DFT results

Q: What does hybrid DFT (HSE06) give for NiWO4 (P2/c)?
A: The magnetization M is 0.00 Bohr magnetons per atom.

Q: What does PET-OMat-S (machine-learned potential) give for Ta2S5 (C2/c)?
A: The lowest optical phonon frequency at Γ (imaginary shown as negative) is 44.07 cm-1.